Calculated properties

When Ni2AsP2O10 in P21/m is calculated with PBE+U, the conventional cell volume is 364.8 Å³, the number of atoms in the cell is 30 and the volume per atom is 12.16 Å³.
We ran LDA on InGa2YN4 in P-42m and found that its conventional cell volume (Z = 1) is 107.7 Å³.
We ran r2SCAN on ScHf2Ni4Ge2Si2 in Immm and found that its conventional cell volume is 315.3 Å³, its number of atoms in the cell is 22 and its volume per atom is 14.33 Å³.
We ran r2SCAN+SOC on Ca6SnSiNF in F-43m and found that its conventional cell volume (Z = 4) is 900.0 Å³.
We ran TPSS on Al5P4Sb in I-4 and found that its conventional cell volume (20 atoms) is 444.5 Å³.
We ran vdW-DF-cx on CoGa3 in P42/mnm and found that its conventional cell volume is 245.0 Å³ and its number of formula units Z is 4.
When Nb3Ru in Fm-3m is calculated with r2SCAN, the conventional cell volume (Z = 4) is 266.1 Å³ and the volume per atom is 16.63 Å³.
When Cs2NaCoC6N6 in Fm-3m is calculated with r2SCAN, the conventional cell volume (64 atoms) is 1279 Å³.